First-principles data

Task: estimate the r2SCAN result for lead-tin yellow type I (Pb2SnO4) (space group P42/mbc).
Answer: formation energy -1.54 eV/atom

Q: What does r2SCAN+rVV10 give for CsCd4As2I3 (space group P-4m2)?
A: The formation energy is -0.63 eV/atom.